Simulation summary

formula	symmetry	case	functional	remark	result
Nb2RhPt	I4/mmm	-	r2SCAN meta-GGA	-	width of hyperbolic range 0.00 eV; mean interband ε2 from 800 to 2500 nm 22
Co2Ga3La3(010) slab	#12	10.9 Å film	r2SCAN meta-GGA	-	mean distance to the nearest neighbour 2.526 Å; distance between the film's outermost nuclei 9.408 Å; shortest distance between two atoms 2.183 Å
Cd2MgPbSSe2Te	#1	-	EV93	doubtful	hole mass (harmonic mean over directions) 0.830 m_e
Fe6MgY12	#204	-	r2SCAN meta-GGA	-	log moment slope with log volume 1.00; hydrostatic bulk modulus 48.7 GPa
CMn3NZn	#164	-	r2SCAN meta-GGA	-	electrons per atom (filled shells, Mn 3d) 5.5; band centre from the Fermi level (filled shells, Mn 3d) -3.25 eV; electrons per atom (filled shells, Zn 3d) 10; band centre from the Fermi level (filled shells, Zn 3d) -7.42 eV; electrons per atom (filled shells, C 2p) 3.4; band centre from the Fermi level (filled shells, C 2p) -4.65 eV
Ga2HfMgO6	#146	-	r2SCAN meta-GGA	-	shear modulus 82.8 GPa; Young's modulus 217 GPa; Poisson ratio 0.31; density 6.94 g/cm³; hydrostatic bulk modulus 186 GPa; universal anisotropy index 0.38
ordered Sc0.25Ga0.75N	#8	-	r2SCAN meta-GGA	-	Frohlich mass (hole) 1.8 m_e; Frohlich mass (electron) 0.22 m_e
Cl6MgU	#12	-	r2SCAN+rVV10	-	energy above hull 57 meV/atom; cohesive energy 4.12 eV/atom; density 3.72 g/cm³